Au2CuSn4 in C2/m, (110) surface, 11.6 Å film by r2SCAN → calculated band gap 0.0 eV
MnNb3O6 in C2/m, #12, neutral O-site vacancy (VO) by r2SCAN → change of the net moment by a vacancy 0.00 μB